Calculations on conduction electrons in Ca2MoO5 (C2, no. 5) with r²SCAN + SOC (remark: The electrons are so heavy that they may hop rather than move in bands, which the calculation assumes) yield a maximum PF/τ at 300 K of 9.3 ×10¹⁰ W/(m K² s), a maximum PF/τ at 600 K of 10 ×10¹⁰ W/(m K² s) and a maximum PF/τ at 900 K of 9.3 ×10¹⁰ W/(m K² s). Calculations on holes in NaCu3Te2 (R-3m, no. 166) with r²SCAN + SOC (remark: The undoped crystal's own electrons and holes change the coefficient by 10 μV/K or more up to 10¹⁸ per cm³ at 600 K and up to 10¹⁹ at 900 K, and the second set's often at heavier doping and lower temperature too. Those values, of which some even have their sign reversed, hang on the gap, and on giving electrons and holes the same relaxation time. r2SCAN usually makes a gap too narrow. HSE06 gives these bands a gap of 0.79 eV) yield a maximum PF/τ at 300 K of 6.2 ×10¹⁰ W/(m K² s), a maximum PF/τ at 600 K of 25 ×10¹⁰ W/(m K² s) and a maximum PF/τ at 900 K of 52 ×10¹⁰ W/(m K² s). Calculations on holes in BaPt2S4 (P2_1/m, no. 11) with r²SCAN + SOC (remark: The undoped crystal's own electrons and holes change the coefficient by 10 μV/K or more up to 10¹⁸ per cm³ at 900 K, and the second set's often at heavier doping and lower temperature too. Those values hang on the gap, and on giving electrons and holes the same relaxation time. r2SCAN usually makes a gap too narrow. HSE06 gives these bands a gap of 2.12 eV) yield a maximum PF/τ at 300 K of 17 ×10¹⁰ W/(m K² s), a maximum PF/τ at 600 K of 25 ×10¹⁰ W/(m K² s) and a maximum PF/τ at 900 K of 29 ×10¹⁰ W/(m K² s). Calculations on holes in InOF (Fddd) with r²SCAN + SOC yield a maximum PF/τ at 300 K of 20 ×10¹⁰ W/(m K² s), a maximum PF/τ at 600 K of 42 ×10¹⁰ W/(m K² s) and a maximum PF/τ at 900 K of 57 ×10¹⁰ W/(m K² s). Calculations on holes in In2TeS2 (I4_1md, no. 109) with r²SCAN + SOC yield a maximum PF/τ at 300 K of 8.8 ×10¹⁰ W/(m K² s), a maximum PF/τ at 600 K of 11 ×10¹⁰ W/(m K² s) and a maximum PF/τ at 900 K of 12 ×10¹⁰ W/(m K² s). Calculations on holes in α-mercury(II) iodide with r²SCAN + SOC yield a (PF/τ)_max (300 K, abs(S) ≥ 100 μV/K) of 3.0 ×10¹⁰ W/(m K² s) and a (PF/τ)_max (600 K, abs(S) ≥ 100 μV/K) of 12 ×10¹⁰ W/(m K² s). With HSE06 + SOC, we obtain for electrons in HgZnSe2 (Pmn21) a maximum PF/τ at 300 K of 1.1 ×10¹⁰ W/(m K² s), a maximum PF/τ at 600 K of 3.1 ×10¹⁰ W/(m K² s) and a maximum PF/τ at 900 K of 5.5 ×10¹⁰ W/(m K² s). With HSE06 + SOC, we obtain for holes in tetradymite (Bi2Te2S) (R-3m) a maximum PF/τ at 300 K of 9.8 ×10¹⁰ W/(m K² s), a maximum PF/τ at 600 K of 28 ×10¹⁰ W/(m K² s) and a maximum PF/τ at 900 K of 51 ×10¹⁰ W/(m K² s).